According to r2SCAN, MgSn2 (Fddd) has a DOS at EF of 0.43 per eV per atom.
At the r2SCAN level, the Mg-Ag-Al compound Mg3Ag4Al2 (C2/m, #12) shows a DOS at EF of 0.25 per eV per atom.
At the r2SCAN level, lanthanum manganese gold germanide (LaMnAuGe2) (I-4m2, #119) shows a DOS at EF of 0.36 per eV per atom.
At the r2SCAN level, calcium gold gallium germanide (Ca2Au3GaGe4) (P-4m2, #115) shows a DOS at EF of 0.22 per eV per atom.